According to r²SCAN+U, NiFe2SiO6 in R3 has a total spin moment of 8.0 μB/formula unit.
According to r2SCAN meta-GGA, VZnMgO₄ in No. 74 has a total spin moment of 0.00 μB/formula unit.
According to r²SCAN+U, Al₄NiZnO₈ in No. 216 has a total spin moment of 0.00 μB/formula unit.
At the r2SCAN meta-GGA level, Ni₂CoNb in No. 38 shows a total spin moment of 0.00 μB/formula unit.
According to r²SCAN+rVV10, EuTlCl₃ in No. 63 has a total spin moment of 7.0 μB/formula unit.
According to DFT-LDA, Fe3Co3PtNi5 in Pm (remark: another spin order may be lower) has a total spin moment of 16.05 μB/formula unit.
According to r²SCAN+D4, SbAsF₆ in No. 6 has a total spin moment of 0.00 μB/formula unit.
According to r²SCAN+U, tetragonal dimagnesium titanate has a total spin moment of 0.00 μB/formula unit.
According to r²SCAN+rVV10, Sc₃PTe₃ in No. 11 has a total spin moment of 0.00 μB/formula unit.
According to r2SCAN meta-GGA, Cu2V6O15 in P-1 (remark: the magnetic order is undecided) has a total spin moment of 0.61 μB/formula unit.
At the DFT (PBE) level, tungstic oxide in No. 183 shows a total spin moment of 0.00 μB/formula unit.
According to r2SCAN meta-GGA, kappa-Fe3AlC in Pm-3m has a total spin moment of 5.89 μB/formula unit.